* tetragonal CuIr2O6 (P4_2/mnm): r2SCAN meta-GGA net moment 0.00 μB/formula unit
* orthorhombic S8TiV2W (Pmm2): HSE06+D3(BJ) (remark: another spin order may be lower) net magnetic moment 1.83 μB per formula unit